First-principles data

Formula, Space group, Theory, Log moment slope with log volume, Hydrostatic bulk modulus [GPa]
Sc3ZnIn, Cmcm, DFT (r2SCAN), 0.02, 71.3
LaScSn, I4/mmm, DFT (r2SCAN), -0.06, 59.0